Computed values

## Bi2MnHfS6 (C2/m)
PET-OMat, harmonic, at constant volume, on a structure that the potential relaxed and DFT didn't results
harmonic vibrational heat capacity at T = 298 K using a machine-learning force field (MLFF): 234 J/(mol K)

## Sn3Se5 (C2/m, monoclinic)
PET-MAD, harmonic, at constant volume, on a structure that the potential relaxed and DFT didn't results
harmonic vibrational heat capacity at T = 298 K using a machine-learning force field (MLFF): 192.0 J/(mol K)

## NbZn (P4/mmm, tetragonal)
PET-MAD, harmonic, at constant volume, on a structure that the potential relaxed and DFT didn't results
harmonic vibrational heat capacity at T = 298 K using a machine-learning force field (MLFF): 47.2 J/(mol K)

## Ga4Ge3 (C2/m, monoclinic)
PET-MAD, harmonic, at constant volume, on a structure that the potential relaxed and DFT didn't results
harmonic vibrational heat capacity at T = 298 K using a machine-learning force field (MLFF): 165.2 J/(mol K)

## Ba15CaHf16O48 (Cm, monoclinic), element: Ca
a learned potential, harmonic, at constant volume, without any electrons' part, on a structure that the potential relaxed and DFT didn't results
harmonic vibrational heat capacity at T = 298 K using a machine-learning force field (MLFF): 1648 J/(mol K)

## Sr2SnO4 (strontium orthostannate) (Pbam, orthorhombic)
a learned potential, harmonic, at constant volume, without any electrons' part, on a structure that the potential relaxed and DFT didn't results
harmonic vibrational heat capacity at T = 298 K using a machine-learning force field (MLFF): 142.8 J/(mol K)

## Ag3CuZnBeSi2Se7S (P1)
a learned potential, harmonic, at constant volume, without any electrons' part, on a structure that the potential relaxed and DFT didn't results
harmonic vibrational heat capacity at T = 298 K using a machine-learning force field (MLFF): 362 J/(mol K)

## YIr2Ga2 (P4/nmm, tetragonal)
a learned potential, harmonic, at constant volume, without any electrons' part, on a structure that the potential relaxed and DFT didn't results
harmonic vibrational heat capacity at T = 298 K using a machine-learning force field (MLFF): 118.5 J/(mol K)